Calculated properties

[r²SCAN+rVV10] C₄H₁₆N₂O₁₀ (space group P1̄, triclinic): cell volume (Z = 2) = 498.6 Å³
[RPBE] InGaSb2 (space group P3m1): cell volume V = 137.8 Å³, number of atoms in the cell = 4
[r2SCAN] TiNiPtGa (space group F4̄3m, cubic): unit cell volume = 222.7 Å³, number of formula units Z = 4
[r2SCAN] In₂Al₃P₄Sb (space group R3m, rhombohedral): cell volume V (hexagonal axes) = 727.6 Å³, number of formula units Z = 3